According to PET-OMat-S (machine-learned potential), AlAs2B2P (space group Imm2, No. 44) (+1% strain applied along the [010] axis) has an energy relative to the unstrained structure of 0.982 meV atom⁻¹ and an axial stress under uniaxial loading (tensile positive) of 1.990 GPa.

At the PET-MAD-S 1.6+D3(BJ) (machine-learned potential) level, CaFH2Rb (space group P4/mmm, No. 123) (+1.6% strain along [100], no Poisson relaxation) shows an energy relative to the unstrained structure of 0.911 meV atom⁻¹ and an axial stress under uniaxial loading (tensile positive) of 0.994 GPa.

According to PBEsol, K2PtSe2 (space group Immm, No. 71) ([100], [010] shear strain component = +0.75%) has an energy relative to the unstrained structure of 0.086 meV atom⁻¹ and a shear stress of 0.138 GPa.

According to MEAM (force field), Pb (space group Im-3m) (+1% uniaxial strain along [001], other dimensions held) has an energy relative to the unstrained structure of 0.439 meV atom⁻¹ and an axial stress under uniaxial loading (tensile positive) of 0.504 GPa.

According to SevenNet-0 (machine-learned potential), GeHfSe4 (space group I41/a, No. 88) (+2.4% strain along [100], no Poisson relaxation) has an energy relative to the unstrained structure of 4.123 meV atom⁻¹ and an axial stress under uniaxial loading (tensile positive) of 2.339 GPa.

According to CHGNet 0.3.0 (machine-learned potential), AuRbTe2Zn (space group Cmme, No. 67) ((010) biaxial strain, ε = -1.2%) has an energy relative to the unstrained structure of 0.461 meV atom⁻¹ and an average in-plane stress (σxx + σyy)/2 (tensile > 0) of -0.159 GPa.

According to PBEsol, Ca3WO6 (space group P21/c) (+1.5% biaxial strain in the (100) plane, other dimensions held) has an energy relative to the unstrained structure of 4.784 meV atom⁻¹ and an average in-plane stress (σxx + σyy)/2 (tensile > 0) of 4.272 GPa.

According to SevenNet-0 (machine-learned potential), CoNiSi3V (space group R3m, No. 160) (+0.75% strain applied along the [1-100] axis) has an energy relative to the unstrained structure of 0.299 meV atom⁻¹ and an axial stress under uniaxial loading (tensile positive) of 0.990 GPa.

At the r²SCAN level, Mg2Cd3ZnO6 (space group P2/m) (-1% uniaxial strain along [010]) shows an energy relative to the unstrained structure of 0.730 meV atom⁻¹ and an axial stress under uniaxial loading (tensile positive) of -1.824 GPa.

According to PET-OMat-S (machine-learned potential), a nanosheet of Mo2S6W (+4.5% in-plane biaxial strain) has an energy relative to the unstrained structure of 54.36 meV atom⁻¹ and an average in-plane stress (tensile positive) of 6.232 N/m.

According to HSEsol, Cu2Hf (space group P6/mmm, No. 191) ((0001) biaxial strain, ε = +1.5%) (remark: doubtful) has an energy relative to the unstrained structure of 6.503 meV atom⁻¹.

According to PBEsol, cadmium telluride ([001], [110] shear strain component = +1.12%) has an energy relative to the unstrained structure of 0.265 meV atom⁻¹ and a shear stress of 0.222 GPa.

According to TPSS, CdMgS2 (space group P-4m2, No. 115) ((001) biaxial strain, ε = -3.6%) has an energy relative to the unstrained structure of 10.19 meV atom⁻¹ and an average in-plane stress (σxx + σyy)/2 (tensile > 0) of -1.907 GPa.

According to r2SCAN+D3(BJ), C3H12AlN (space group R3m, No. 160) ((11-20) biaxial strain, ε = +2.4%) has an energy relative to the unstrained structure of 0.364 meV atom⁻¹ and an average in-plane stress (σxx + σyy)/2 (tensile > 0) of 0.230 GPa.

According to r²SCAN, AlBN2 (space group P3m1) (+1% biaxial strain in the (0001) plane, other dimensions held) has an energy relative to the unstrained structure of 2.807 meV atom⁻¹ and an average in-plane stress (σxx + σyy)/2 (tensile > 0) of 5.928 GPa.

According to HSE06, In4PSb3 (space group Cm, No. 8) (+2% strain applied along the [001] axis) has an energy relative to the unstrained structure of 2.610 meV atom⁻¹ and an axial stress under uniaxial loading (tensile positive) of 1.267 GPa.

At the MACE-MPA-0+D3(BJ) (machine-learned potential) level, CaBiAsO6 (space group P312) (+1% biaxial strain in the (11-20) plane) shows an energy relative to the unstrained structure of 1.350 meV atom⁻¹ and an average in-plane stress (σxx + σyy)/2 (tensile > 0) of 1.598 GPa.

According to PBEsol, B4 magnesium selenide ((10-10) biaxial strain, ε = +2.4%) has an energy relative to the unstrained structure of 5.791 meV atom⁻¹ and an average in-plane stress (σxx + σyy)/2 (tensile > 0) of 1.512 GPa.

At the MACE-MPA-0 (machine-learned potential) level, N2TeZr2 (space group P-3m1, No. 164) (-0.75% strain applied along the [11-20] axis) shows an energy relative to the unstrained structure of 0.474 meV atom⁻¹ and an axial stress under uniaxial loading (tensile positive) of -1.198 GPa.

At the PET-MAD-S 1.6 (machine-learned potential) level, MoN4TiZr2 (space group P2/m, No. 10) ((100) biaxial strain, ε = +1.5%) shows an energy relative to the unstrained structure of 5.254 meV atom⁻¹ and an average in-plane stress (σxx + σyy)/2 (tensile > 0) of 5.194 GPa.

At the PET-OMAD-S (machine-learned potential) level, rock-salt strontium oxide (space group Fm-3m, No. 225) (+0.5% strain applied along the [110] axis) shows an energy relative to the unstrained structure of 0.172 meV atom⁻¹ and an axial stress under uniaxial loading (tensile positive) of 0.664 GPa.